Computed values

Q: What does PBEsol give for Pd2CuSn (P4/mmm)?
A: The cell volume is 60.25 Å³ and the number of formula units Z is 1.

Q: What does LDA give for Mg₂Sr Laves phase?
A: The volume of the conventional unit cell is 348.8 Å³, the number of formula units Z is 4 and the volume per atom is 29.07 Å³.

Q: What does r2SCAN give for GaAlN2 (P3m1)?
A: The conventional cell volume is 43.67 Å³ and the number of atoms in the cell is 4.

Task: estimate the PET-OMat-S (machine-learned potential) result for CoTi (No. 221).
Answer: unit cell volume 26.52 Å³ and number of formula units Z 1